DFT results

| crystal | space group | method | remark | result |
|---|---|---|---|---|
| CrSi2P4 | R3m | DFT (r2SCAN) | - | density 2.93 g/cm³; cohesive energy 4.01 eV/atom |
| monoclinic AgOP2Sc2 | C2/m, No. 12 | MACE-MPA-0 (machine-learned potential) | without LO-TO splitting | top optical phonon 455 cm⁻¹ |